{"compound": "SrRhAs", "space_group": "P213", "method": "r²SCAN+rVV10", "unit cell volume [Å³]": 274.8, "number of formula units Z": 4}
{"compound": "hafnium ruthenium boride (HfRu2B2)", "space_group": "I4/mmm", "method": "HISS+SOC", "remark": "doubtful: this method may have relaxed the cell to another structure than the given one", "unit cell volume (Z = 2) [Å³]": 125.9, "volume per atom [Å³]": 12.59}
{"compound": "Ta4Ni intermetallic", "space_group": "Fmmm", "method": "DFT-PBEsol", "unit cell volume [Å³]": 324.7, "number of formula units Z": 4}
{"compound": "zinc iron scandium oxide (Zn2FeScO5)", "space_group": "P6_3/mmc", "method": "r²SCAN+U", "unit cell volume [Å³]": 208.4, "number of atoms in the cell": 18}
{"compound": "AgBiRuO4", "space_group": "P21", "method": "r²SCAN+rVV10", "unit cell volume [Å³]": 735.8, "number of formula units Z": 8, "volume per atom [Å³]": 13.14}
{"compound": "thallium tantalum fluoride (TlTaF8)", "space_group": "P-1", "method": "r²SCAN+rVV10", "unit cell volume (Z = 4) [Å³]": 634.4}
{"compound": "ScAuIn intermetallic", "space_group": "P-62m", "method": "DFT-r2SCAN", "unit cell volume [Å³]": 183.6, "number of formula units Z": 3}
{"compound": "K2Cr3Hf4Si3O24", "space_group": "C2", "method": "DFT-r2SCAN", "unit cell volume [Å³]": 1148, "number of formula units Z": 2}
{"compound": "Mo2CuGa intermetallic", "space_group": "Pmmm", "method": "DFT-HSE06", "unit cell volume (4 atoms) [Å³]": 57.19}
{"compound": "Zn5S3Se2", "space_group": "R3m", "method": "DFT-PBEsol", "unit cell volume (hexagonal axes) [Å³]": 614.3, "number of formula units Z": 3}
{"compound": "ordered Mg0.5Zn0.5S", "space_group": "P3m1", "method": "DFT-HSE06", "unit cell volume (4 atoms) [Å³]": 85.20, "volume per atom [Å³]": 21.30}
{"compound": "orthorhombic LaYO3", "space_group": "Pnma", "method": "DFT-HSE06", "unit cell volume [Å³]": 303.6, "number of formula units Z": 4}
{"compound": "Ni3Sn4 intermetallic", "space_group": "C2/m", "method": "AM05", "unit cell volume [Å³]": 243.6, "number of atoms in the cell": 14}
{"compound": "lithium manganese fluoride (LiMnF4)", "space_group": "P2_1/c", "method": "r²SCAN+rVV10", "unit cell volume [Å³]": 128.3, "number of formula units Z": 2, "volume per atom [Å³]": 10.69}
{"compound": "LuTaN2O", "space_group": "Pmc2_1", "method": "DFT-r2SCAN", "unit cell volume (10 atoms) [Å³]": 124.0}
{"compound": "Ni3GeSe2", "space_group": "P6_3/mmc", "method": "rev-vdW-DF2", "unit cell volume (12 atoms) [Å³]": 193.2}
{"compound": "Cs2AgBSe4", "space_group": "C2", "method": "r²SCAN+rVV10", "unit cell volume [Å³]": 1033, "number of atoms in the cell": 32, "volume per atom [Å³]": 32.29}
{"compound": "In2CH2", "space_group": "P-3m1", "method": "DFT (LDA)", "unit cell volume [Å³]": 76.67, "number of atoms in the cell": 5}
{"compound": "V3WIr4", "space_group": "Pmmm", "method": "DFT-r2SCAN", "unit cell volume [Å³]": 112.1, "number of atoms in the cell": 8}
{"compound": "La4Co2Zn3", "space_group": "P2/m", "method": "MACE-MPA-0 (machine-learned potential)", "unit cell volume [Å³]": 212.7, "number of formula units Z": 1}
{"compound": "hafnium zirconium titanium nitride (HfZrTi6N8)", "space_group": "Fmmm", "method": "GFN1-xTB (tight binding)", "unit cell volume [Å³]": 601.6, "number of formula units Z": 4, "volume per atom [Å³]": 9.399}
{"compound": "almandine (Fe3Al2Si3O12)", "method": "DFT-HSE06", "unit cell volume (160 atoms) [Å³]": 1533, "volume per atom [Å³]": 9.580}
{"compound": "Cu3InP2O8", "space_group": "C2/m", "method": "DFT-r2SCAN", "unit cell volume (28 atoms) [Å³]": 320.6}
{"compound": "magnesium indium tin oxide (MgIn2SnO6)", "space_group": "R3", "method": "DFT-PBEsol", "unit cell volume (hexagonal axes, Z = 3) [Å³]": 359.6}